Calculated properties

CdNi₄Ho [F-43m, #216] by DFT (r2SCAN) (remark: 4f moments left out) → total spin moment 0.70 μB per formula unit
Sc6Co16Si7 [Fm-3m] by DFT-PBE (remark: other calculations of this phase find no net moment) → total spin moment 5.31 μB per formula unit
Cd₇Ag₄La [I4₁/a, #88] by DFT-PBEsol → total spin moment 0.00 μB per formula unit
Cu₂La₄O [I4/mmm, #139] by DFT (r2SCAN) → total spin moment 0.00 μB per formula unit
Ga₂Sr₃O₆ [I4/mmm, #139] by DFT (r2SCAN) → total spin moment 0.00 μB per formula unit
GaLiSiTeSe₃ [P1, #1] by r2SCAN+rVV10 → total spin moment 0.00 μB per formula unit
lanarkite (monobasic lead sulfate) by r2SCAN+rVV10 → total spin moment 0.00 μB per formula unit
MnNaSb [P4/nmm, #129] by DFT-PBEsol (remark: not the ground state) → total spin moment 4.10 μB per formula unit